Compound; Space group; Method; Remark; Energy of mixing from Ag3SbS2Se2 and Ag3SbS2Te2 in the C2 structure [meV/atom]
triclinic Ag₃SbS₂TeSe; #1; TPSSh; doubtful: it includes the strain energy of another functional's geometry; 2.347